Calculated properties

Q: What does r2SCAN meta-GGA give for Ti3Ni2Rh (space group P4/mmm)?
A: The field gradient Vzz (Ni) is 0.58 ×10²¹ V/m², the field gradient's asymmetry (Ni) is 0.00, the quadrupole coupling size (Ni) is 2.28 MHz, the highest NQR line (Ni) is 1.14 MHz, the field gradient Vzz (Rh) is -2.32 ×10²¹ V/m² and the field gradient's asymmetry (Rh) is 0.00.

Q: What does HSE06 hybrid DFT give for a (0001) film of CrAl3 (thickness ≈ 9 Å) (remark: doubtful)?
A: The work function is 4.29 eV.

Task: estimate the HSE06 hybrid DFT result for AgP4N7 (space group Pmn21).
Answer: theoretical band gap 4.69 eV

Task: estimate the HSE06 hybrid DFT result for non-crystalline Si0.82Mg0.18O1.82 (remark: a learned potential made the glass).
Answer: theoretical gap with tail states 5.738 eV

Task: estimate the DFT (PBEsol) result for Ta2NiSi2 (space group Immm).
Answer: lowest optical phonon at the zone centre (negative if imaginary) 87.38 cm⁻¹

Task: estimate the r2SCAN meta-GGA result for La3Au5 (space group Fdd2).
Answer: plasma frequency 2.35 eV, rms Fermi velocity 2.95 ×10⁵ m/s, resistivity times mean free path 28.6 ×10⁻¹⁶ Ω m², lowest plasma frequency 2.09 eV, highest plasma frequency 2.49 eV and resistivity times mean free path along best axis 24.9 ×10⁻¹⁶ Ω m²

Task: estimate the r2SCAN+U result for CrV5O12 (space group C2).
Answer: field gradient Vzz (Cr) -4.55 ×10²¹ V/m², field gradient's asymmetry (Cr) 0.27, quadrupole coupling size (Cr) 16.5 MHz and highest NQR line (Cr) 8.35 MHz

Q: What does r2SCAN meta-GGA give for Y2NiGa8 (space group P4/mmm)?
A: The interband ε2 (0.5 eV) is 77, the interband ε2 (0.75 eV) is 54, the interband ε2 (1 eV) is 41, the interband ε2 (1.25 eV) is 33, the interband ε2 (1.5 eV) is 31 and the interband ε2 (2 eV) is 29.

Task: estimate the r2SCAN meta-GGA result for Ni6Ge5 (space group C2/m).
Answer: plasma frequency 3.18 eV, rms Fermi velocity 4.16 ×10⁵ m/s, resistivity times mean free path 21.4 ×10⁻¹⁶ Ω m², lowest plasma frequency 2.68 eV, highest plasma frequency 3.52 eV and resistivity times mean free path along best axis 18.6 ×10⁻¹⁶ Ω m²

Q: What does HSE06 hybrid DFT give for SrFe2O(BO3)2 (space group R32)?
A: The theoretical band gap is 4.56 eV.

Task: estimate the r2SCAN meta-GGA result for Cs2NaFe(CN)6 (space group P21/c).
Answer: mean spins with what they induce (Fe) 1 μB

Task: estimate the r2SCAN meta-GGA result for Ti2IrGa (space group F-43m).
Answer: interband ε2 (0.5 eV) 26, interband ε2 (0.75 eV) 14, interband ε2 (1 eV) 1.1, interband ε2 (1.25 eV) 2.0, interband ε2 (1.5 eV) 7.6 and interband ε2 (2 eV) 31

Q: What does GW (G0W0 from r2SCAN) give for Li7TaO6 (space group R3)?
A: The theoretical band gap is 7.27 eV.

Q: What does HSE06 hybrid DFT give for Ti on Mg's site in amorphous MgAl2O4 (mean over sites) (remark: this method missed its lab check; a learned potential made the glass)?
A: The vertical level above valence band (charge +2 to +1) is 4.24 eV, the vertical level below conduction band (charge +2 to +1) is 0.93 eV, the vertical level above valence band (charge +1 to +2) is 1.07 eV, the vertical level below conduction band (charge +1 to +2) is 4.11 eV, the vertical level above valence band (charge 0 to +1) is 2.80 eV and the vertical level below conduction band (charge 0 to +1) is 2.37 eV.

Q: What does HSE06 hybrid DFT give for Ca3Si5 (space group P-62m)?
A: The lowest optical phonon at the zone centre (negative if imaginary) is 142.1 cm⁻¹.

Q: What does r2SCAN meta-GGA give for HfCuGaAl (space group Pmmm)?
A: The field gradient Vzz (Hf) is 5.64 ×10²¹ V/m², the field gradient's asymmetry (Hf) is 0.59, the quadrupole coupling size (Hf) is 460 MHz, the highest NQR line (Hf) is 94.9 MHz, the field gradient Vzz (Cu) is 2.93 ×10²¹ V/m² and the field gradient's asymmetry (Cu) is 0.34.

Q: What does HSE06 hybrid DFT give for MnAlB (space group C2/m)?
A: The energy of formation is 0.25 eV per atom.

Q: What does r2SCAN meta-GGA give for IrBiAs (space group P21/c)?
A: The shear modulus is 80.2 GPa, the Young's modulus is 200 GPa, the Poisson ratio is 0.25, the density is 12.4 g/cm³, the hydrostatic bulk modulus is 130 GPa and the universal anisotropy index is 0.42.

Q: What does r2SCAN meta-GGA give for Sr5Si6 (space group Cmmm)?
A: The electrons per atom (filled shells, Si 3p) is 3.5 and the band centre from the Fermi level (filled shells, Si 3p) is -2.98 eV.

Task: estimate the HSE06 + SOC result for electrons in LiCa4B3N6 (space group Im-3m).
Answer: highest power factor over relaxation time (300 K) 2.6 ×10¹⁰ W/(m K² s), highest power factor over relaxation time (600 K) 7.1 ×10¹⁰ W/(m K² s) and highest power factor over relaxation time (900 K) 13 ×10¹⁰ W/(m K² s)

Task: estimate the r2SCAN meta-GGA result for Ca4Ge5Si2 (space group P2/m).
Answer: mean Bader charge (Ca) 1.37 e, mean Bader charge (Ge) -0.82 e and mean Bader charge (Si) -0.67 e

Task: estimate the r2SCAN meta-GGA result for SnGe2O4 (space group P42/mbc).
Answer: electron density of states mass 0.43 m_e, effective density of conduction states at 300 K 7e+18 per cm³, distance to the next conduction band 0.86 eV, hole mass 1.4 m_e, hole density of states mass 3.2 m_e and effective density of valence states at 300 K 1.5e+20 per cm³

Task: estimate the DFT (PBEsol) result for CaAuLi3 (space group I4mm) (remark: doubtful: two programs disagree under PBEsol).
Answer: volume 22.1 Å³ per atom

Q: What does r2SCAN meta-GGA give for Ba3In2Sn3 (space group Cmcm)?
A: The resistivity times mean free path along worst axis is 119 ×10⁻¹⁶ Ω m².